1. Y3N2S [P-3m1, trigonal]: DFT-r2SCAN sunlight absorbed by an opaque piece 55 %, daylight through a 10 nm film 86 %, width of hyperbolic range 0.44 eV, mean interband ε2 from 800 to 2500 nm 9.6